Formula	Space group	Method	Remark	net magnetic moment per f.u. [μB]
Nb5C2	No. 15	DFT (LDA)	-	0.00
HgGeN2	Pna21	r2SCANh	-	0.00
CoPtCu6	No. 187	DFT-HSE06	another spin order may be lower	1.90
VO	Pmmn	DFT-r2SCAN	-	0.00
CoAuCu	No. 156	DFT (LDA)	another spin order may be lower	1.61
CuTaO3	R-3	DFT-r2SCAN	-	0.00
Na3PdH7	No. 166	DFT-r2SCAN	-	0.00
AgFeO(SeO3)	No. 19	r2SCAN+U+rVV10	-	0.00
BaPtZn3	Imma	DFT-r2SCAN	-	0.00
Pd2Ga3	P-3m1	DFT-r2SCAN	-	0.00
C49 titanium disilicide	-	DFT-r2SCAN	-	0.00
AgHgAuS2	C2/c	r2SCAN+rVV10	-	0.00
Ga7BN8	Cm	DFT-HSE06	-	0.00
Ra2ScNbO6	Amm2	DFT-r2SCAN	-	0.00
RbMgAs	No. 129	r2SCAN+rVV10	-	0.00
orthorhombic gadolinium scandate	-	DFT-r2SCAN	-	0.00
Ti2CuIn	No. 123	HISS	doubtful; other calculations of this phase find no net moment	1.95
Na2SrMg(PO4)2	No. 15	DFT-r2SCAN	-	0.00
lanthanum ferrite perovskite	No. 62	DFT-r2SCAN	in its own antiferromagnetic order	0.00
ErReO5	I-4	PBE0	4f moments left out	0.00
rubidium hexafluoroarsenate	No. 225	r2SCAN+rVV10	-	0.00
MgCr2Nb2S8	No. 44	DFT-r2SCAN	the magnetic order is undecided	0.00
SrRuFeO6	No. 163	DFT-r2SCAN	another spin order may be lower	6.00
BaSr(ClO4)Cl3	No. 31	DFT-r2SCAN	-	0.00